When interstitial Ga (Ga(i)) in AlGa3P4 (P-43m, cubic) is calculated with r2SCAN with HSE06 band edges (remark: further charges may be stable), the 0–0 transition energy for electron capture starting from charge state +2 is 1.70 eV, the Franck–Condon shift for electron capture at charge +2 is 0.13 eV, the free-to-bound emission peak (radiative electron capture, initial q = +2) is 1.57 eV and the PL band width W(300 K) for electron capture by the +2 state is 0.19 eV.

We ran r2SCAN with HSE06 band edges on interstitial F in Ca5(BO3)3F (Cm) (remark: further charges may be stable) and found that its 0–0 transition energy for electron capture starting from charge state 0 is 4.44 eV, its Franck–Condon shift for electron capture at charge 0 is 2.12 eV, its average vibrational quantum for electron capture by a centre of charge 0 is 70 meV, its classical barrier for nonradiative electron capture in the 0 charge state is 0.63 eV, its free-to-bound emission peak (radiative electron capture, initial q = 0) is 2.31 eV and its PL band width W(300 K) for electron capture by the 0 state is 0.97 eV.